{"formula": "SiGe", "sg": "I4̄m2, #119", "xc": "AM05", "cell volume V [Å³]": 66.24, "number of formula units Z": 2, "volume per atom [Å³]": 16.56}
{"formula": "Ir₃HfSi₂", "sg": "P3̄m1, #164", "xc": "r2SCAN", "unit cell volume [Å³]": 89.46, "number of atoms in the cell": 6}